With DFT (r2SCAN), we obtain for V3C2 in No. 167 an interband ε_2 at 3 eV of 11 and an interband ε_2 at 5 eV of 12.
With DFT (r2SCAN), we obtain for Rh4SnSb3 in Pm an interband ε_2 at 3 eV of 15 and an interband ε_2 at 5 eV of 13.
With DFT (r2SCAN), we obtain for Au2Ag3Y2 in No. 65 an interband ε_2 at 3 eV of 9.2 and an interband ε_2 at 5 eV of 6.3.
With DFT (r2SCAN), we obtain for AgNb3 in No. 65 an interband ε_2 at 3 eV of 16 and an interband ε_2 at 5 eV of 13.